Computed values

r2SCAN+rVV10 shifted to the HSE06 gap gives Cs3RbBr4 in Cmmm a zero-frequency electronic refractive index of 1.62, an ε_inf of 2.61, a refractive index n (λ = 589 nm) of 1.64, a Δn (long-wavelength limit) of 0.000, a refractive-index anisotropy at 589 nm of 0.001 and a Vd of 38. r2SCAN+rVV10 predicts that KReH2Cl8 in P-1 has an electron effective mass along an axis tilted 10 degrees from [101] of 3.2 m_e and an effective mass of electrons at an angle of 25° to the normal of the (100) plane of 4.2 m_e.